* bixbyite In2O3 (Ia-3), iron-for-indium substitution (FeIn), site 8a: 0 0 0: r²SCAN with HSE06 band edges ZPL (e⁻ capture at q = +1) 1.30 eV, lattice relaxation energy for electron capture by the +1 charge state 0.98 eV, mean phonon energy Eph for capture of an electron by the +1 charge state 67 meV, lower bound on the Huang–Rhys factor S for electron capture in charge state +1 14.5, classical barrier for electron capture by multiphonon emission at a center of charge +1 0.03 eV
* AgHg2InS4 (Cm), (010) surface, 8.2 Å film: r2SCAN meta-GGA surface energy γ 0.3 J/m²
* Sr5Al9 (R-3m), neutral strontium vacancy (VSr), under Sr-rich growth conditions, 3a site at x = 0, y = 0, z = 0: r2SCAN meta-GGA ΔEf 1.8 eV
* BiNi2Te2 (P63/mmc): r²SCAN+rVV10 electron occupation of the 6s subshell per bismuth atom 1.8, centroid of the occupied Bi 6s PDOS (EF = 0) -11.41 eV, electron occupation of the 6p subshell per bismuth atom 3.2, centroid of the occupied Bi 6p PDOS (EF = 0) -3.97 eV, electron occupation of the 3d subshell per nickel atom 8.9, centroid of the occupied Ni 3d PDOS (EF = 0) -2.05 eV
* P-6m2 MoP(0001) on I-42d CdSnP2(110), fit 2: r²SCAN+rVV10 (remark: this method failed a lab check: work of separation) work of separation W_sep 3.36 J/m²
* CrCdInF6 (P312), same cell size and shape as MoCdInF6: GGA-PBEsol softest optical mode frequency at q = 0 (negative if unstable) 39.34 cm-1
* AuSi (Pnma), (010)-oriented surface: r2SCAN meta-GGA surface energy γ 0.6 J/m²
* RaMn2O(AsO4)2 (C2): r²SCAN+U bulk modulus 58 GPa
* Ni4IrPd (P4/mmm): r2SCAN meta-GGA mean imaginary part of the interband dielectric function from 800 to 2500 nm 58
* AcMgIO6 (P312): r²SCAN shifted to the HSE06 gap refractive index perpendicular to the c axis at 589 nm 1.83, refractive index along the c axis at 589 nm 1.84
* CaAu2O4 (I41/a): r2SCAN meta-GGA static εr 10
* Tl2Cu2SnBr6 (C2/m): r²SCAN+rVV10 CBM effective mass 0.43 m_0
* Sr3V2H2O5 (Immm), (101)-oriented surface, terminated by half a layer of Sr over H, Sr and O, from the bulk band edges: HSE06 hybrid DFT E_vac − E_CBM 0.3 eV
* CsRbMg2Bi2 (P4mm): GGA-PBEsol (remark: without LO-TO splitting) highest Γ-point phonon frequency 239 cm-1
* InAsSe (Pnma), holes: r²SCAN + SOC (remark: The undoped crystal's own electrons and holes change the coefficient by 10 μV/K or more up to 10¹⁸ per cm³ at 900 K, and the second set's often at heavier doping and lower temperature too. Those values hang on the gap, and on giving electrons and holes the same relaxation time. r2SCAN usually makes a gap too narrow. HSE06 gives these bands a gap of 1.22 eV) thermopower S with 1e+18 carriers/cm³ at 900 K 409 μV K⁻¹, thermopower S with 1e+19 carriers/cm³ at 900 K 492 μV K⁻¹, thermopower S with 1e+20 carriers/cm³ at 900 K 301 μV K⁻¹, thermopower S with 1e+21 carriers/cm³ at 900 K 117 μV K⁻¹
* HNiS2 (Pmn21): LAK DOS near EF (about ±0.2 eV) 0.187 states/eV per atom
* AgBiSCl2 (Cmcm), nickel-for-bismuth substitution (NiBi): r²SCAN with HSE06 band edges emission FWHM at 300 K for hole capture in charge state -2 0.40 eV
* Co3NiRu4 (Im-3m), same cell size and shape as Co3NiMn4: GGA-PBEsol softest optical mode frequency at q = 0 (negative if unstable) -207.3 cm-1
* Sc4GaN5 (I4/m): r²SCAN+rVV10 orientationally averaged effective hole mass (harmonic average) 0.405 m_0
* TmMoO4F (C2/m), oxygen self-interstitial (O_i), growth conditions giving the lowest defect formation energy: r²SCAN with HSE06 band edges (remark: further charges may be stable) E_form (EF at midgap) 2.42 eV
* CsRbHfWB2O9 (C2): HSE06 hybrid DFT computed energy gap 5.6 eV
* Cd5TeS4 (I-4m2), tellurium self-interstitial (Te_i), growth conditions giving the lowest defect formation energy: r²SCAN+rVV10 with HSE06 band edges formation energy at the VBM for charge state +2 1.13 eV
* FeV4O12 (P1): r²SCAN+U main component Vzz of the EFG tensor at Fe 2.22 ×10²¹ V/m², η of the EFG at Fe 0.77
* Hf3Ga2Al4 (C2/m): r2SCAN meta-GGA absorption cross section per unit volume of a small sphere in water from 400 to 700 nm 11 μm²/μm³, absorption cross section per unit volume of a small sphere in water from 700 to 1350 nm 4.7 μm²/μm³